DFT results

We ran r2SCAN+rVV10 on RbMgPuBr$_6$ (#163) and found that its Pu-site μ$_{spin}$ magnitude (incl. SOC) is 4.64 Bohr magnetons and its net spin magnetic moment including spin–orbit interaction is 4.86 μB per formula unit.
When KPbMoF$_6$ (#163) is calculated with r2SCAN+U, the Mo-site μ$_{spin}$ magnitude (incl. SOC) is 1.76 Bohr magnetons and the net spin magnetic moment including spin–orbit interaction is 2.99 μB per formula unit.
We ran r2SCAN on Ir2FeSi (P4/mmm) and found that its Ir-site μ$_{spin}$ magnitude (incl. SOC) is 0.17 Bohr magnetons and its Fe-site μ$_{spin}$ magnitude (incl. SOC) is 3.32 Bohr magnetons.
When Rb2AgCmBr6 (Fm-3m) is calculated with r2SCAN+rVV10, the Cm-site μ$_{spin}$ magnitude (incl. SO coupling) is 6.54 Bohr magnetons.
We ran r2SCAN on MoFe$_4$Ir$_{15}$ (#123) and found that its Fe-site μ$_{spin}$ magnitude (incl. SOC) is 3.24 Bohr magnetons.
We ran r2SCAN on NaUTiS$_4$ (#74) and found that its U-site μ$_{spin}$ magnitude (incl. SOC) is 1.90 Bohr magnetons, its Ti-site μ$_{spin}$ magnitude (incl. SOC) is 0.71 Bohr magnetons and its net spin magnetic moment including spin–orbit interaction is 2.90 μB per formula unit.
When Pb2CrTaO6 (Fm-3m) is calculated with r2SCAN+U, the Cr-site μ$_{spin}$ magnitude (incl. SOC) is 2.40 Bohr magnetons.
When LiTlUS$_3$ (#63) is calculated with r2SCAN, the U-site μ$_{spin}$ magnitude (incl. SOC) is 1.78 Bohr magnetons and the net spin magnetic moment including spin–orbit interaction is 1.88 μB per formula unit.
We ran r2SCAN+rVV10 on K$_2$TlGdI$_6$ (#5) and found that its Gd-site μ$_{spin}$ magnitude (incl. SOC) is 6.98 Bohr magnetons and its net spin magnetic moment including spin–orbit interaction is 6.98 μB per formula unit.
We ran r2SCAN on YTiIr$_2$ (#225) and found that its Ir-site μ$_{spin}$ magnitude (incl. SOC) is 0.00 Bohr magnetons and its net spin magnetic moment including spin–orbit interaction is 0.00 μB per formula unit.
We ran r2SCAN+rVV10 on MnSnS$_3$ (#62) and found that its Mn-site μ$_{spin}$ magnitude (incl. SOC) is 3.11 Bohr magnetons and its net spin magnetic moment including spin–orbit interaction is 3.02 μB per formula unit.
We ran r2SCAN+rVV10 on Na$_3$YNp$_2$Se$_6$ (#12) and found that its Np-site μ$_{spin}$ magnitude (incl. SOC) is 3.58 Bohr magnetons and its net spin magnetic moment including spin–orbit interaction is 7.74 μB per formula unit.
We ran r2SCAN+rVV10 on CsVAt$_3$ (#194) and found that its V-site μ$_{spin}$ magnitude (incl. SOC) is 2.69 Bohr magnetons.
We ran r2SCAN+rVV10 on MnTa$_2$S$_6$ (#2) and found that its Mn-site μ$_{spin}$ magnitude (incl. SOC) is 4.13 Bohr magnetons.
We ran r2SCAN+U on Ba2La2NiW2O12 (R-3m) and found that its Ni-site μ$_{spin}$ magnitude (incl. SOC) is 1.70 Bohr magnetons and its net spin magnetic moment including spin–orbit interaction is 2.00 μB per formula unit.
When NaAc$_3$Co$_2$O$_9$ (#150) is calculated with r2SCAN+U, the Co-site μ$_{spin}$ magnitude (incl. SOC) is 1.03 Bohr magnetons.
We ran r2SCAN+U on TlCuGaF6 (C2) and found that its Cu-site μ$_{spin}$ magnitude (incl. SOC) is 0.81 Bohr magnetons and its net spin magnetic moment including spin–orbit interaction is 1.00 μB per formula unit.
When Cm$_5$Re$_2$O$_{12}$ (#12) is calculated with r2SCAN, the Cm-site μ$_{spin}$ magnitude (incl. SO coupling) is 6.17 Bohr magnetons and the Re-site μ$_{spin}$ magnitude (incl. SOC) is 0.48 Bohr magnetons.
We ran r2SCAN+rVV10 on Nb$_2$PtSe$_6$ (#12) and found that its Nb-site μ$_{spin}$ magnitude (incl. SOC) is 0.25 Bohr magnetons.
We ran r2SCAN on RhPd6Au (P4/mmm) and found that its Rh-site μ$_{spin}$ magnitude (incl. SOC) is 1.35 Bohr magnetons and its net spin magnetic moment including spin–orbit interaction is 3.63 μB per formula unit.
When HfNi$_2$Ir (#123) is calculated with r2SCAN, the Ni-site μ$_{spin}$ magnitude (incl. SOC) is 0.27 Bohr magnetons and the net spin magnetic moment including spin–orbit interaction is 0.49 μB per formula unit.
When Rb$_2$PbU$_3$S$_8$ (#160) is calculated with r2SCAN+rVV10, the U-site μ$_{spin}$ magnitude (incl. SOC) is 1.76 Bohr magnetons and the net spin magnetic moment including spin–orbit interaction is 5.65 μB per formula unit.